Computed values

We ran PBEsol+DMFT on Zr8Cr2FePt in C222 and found that its largest persistent d-electron local moment in the paramagnet is 1.162 Bohr magnetons, its maximum instantaneous local moment of a d shell is 2.357 Bohr magnetons and its effective mass enhancement is 1.356.
When SrCeCuTe3 in Cmcm is calculated with r²SCAN+rVV10, the ⟨V_Bader⟩(Sr) is 20.8 Å3, the ⟨V_Bader⟩(Ce) is 21.9 Å3, the ⟨V_Bader⟩(Cu) is 16.8 Å3 and the ⟨V_Bader⟩(Te) is 42.4 Å3.
When Ca2Cu2ZrS5 in C2/m is calculated with DFT (r2SCAN), the Zr a-axis RMS displacement at 298 K is 0.097 angstrom, the rms displacement u_rms of Zr along [010] at T = 298 K is 0.085 angstrom, the rms displacement of Zr along c at 298 K is 0.092 angstrom, the S a-axis RMS displacement at 298 K is 0.095 angstrom, the rms displacement u_rms of S along [010] at T = 298 K is 0.089 angstrom and the rms displacement of S along c at 298 K is 0.098 angstrom.
We ran hybrid DFT (HSE06) on CaV2O6 in Pmn2_1 and found that its net magnetic moment μ is 0.00 μ_B/atom.